Calculated properties

rhombohedral SnSb2Te4 (R-3m), hole transport
functional: r2SCAN + SOC
remark: The undoped crystal's own electrons and holes change the coefficient by 10 μV/K or more up to 10¹⁸ per cm³ at 300 K, up to 10¹⁹ at 600 K and up to 10²⁰ at 900 K, and the second set's often at heavier doping and lower temperature too. Those values hang on the gap, and on giving electrons and holes the same relaxation time. r2SCAN usually makes a gap too narrow. HSE06 gives these bands a gap of 0.12 eV
Seebeck coefficient S at T = 600 K and doping concentration 1e+18 cm⁻³: 128 uV/K
Seebeck coefficient S at T = 600 K and doping concentration 1e+19 cm⁻³: 251 uV/K
Seebeck coefficient S at T = 600 K and doping concentration 1e+20 cm⁻³: 197 uV/K
Seebeck coefficient S at T = 600 K and doping concentration 1e+21 cm⁻³: 63 uV/K

tetragonal Sn2ZrSc3 (P-4m2)
functional: r2SCAN
density of states at the Fermi level: 0.27 per eV per atom

hexagonal InMnLa3S7 (P63)
functional: r2SCAN and HSE06
remark: signs depend on the cell's orientation
piezoelectric charge constant (d14): -1.1 pC/N
piezoelectric charge constant (d15): 0.2 pC/N
piezoelectric charge constant (d31): 11.7 pC/N
piezoelectric charge constant (d33): -38.5 pC/N

cubic Mn2TaSi (Fm-3m), Ga_Si, 1 out of 8
functional: HSE06
remark: doubtful: the cells may be in different spin or electronic states, so their differences needn't come from the stated change
density of states within about 0.4 eV of the Fermi energy: 0.242 states/eV per atom
largest local spin magnetic moment μ_spin: 0.817 μ_B

Sr5Mg24 (I-43m)
functional: r2SCAN
intraband plasma frequency: 3.14 eV
root-mean-square Fermi velocity: 4.04 ×10⁵ m/s
λ × ρ0: 21.8 ×10⁻¹⁶ Ω m²

orthorhombic IrTaSi (Pnma), n-type carriers
functional: HSE06 + SOC
peak thermoelectric power factor per relaxation time at 300 K: 0.27 ×10¹⁰ W/(m K² s)
peak thermoelectric power factor per relaxation time at 600 K: 0.98 ×10¹⁰ W/(m K² s)
peak thermoelectric power factor per relaxation time at 900 K: 1.7 ×10¹⁰ W/(m K² s)

Pd6AgAu (P4/mmm)
functional: r2SCAN
free-carrier plasma energy without interband screening: 5.92 eV
lowest unscreened intraband plasma energy over electric-field directions: 5.75 eV
plasmonic figure of merit −ε′/ε″ at 633 nm: 0.64
percentage of solar radiation absorbed by an opaque slab: 29 %
daylight transmittance of a 10 nm film: 26 %
width of the hyperbolic frequency range: 0.00 eV

monoclinic Ga2Te2BrI (Cm), with the lattice vectors of Al2Te2BrI
functional: HSE06+D3
computed energy gap: 1.88 eV